Task: estimate the r2SCAN result for BaCdSnO4 [Pmc2_1].
Answer: average nearest-neighbor distance around Cd (CN = 7) 2.519 Å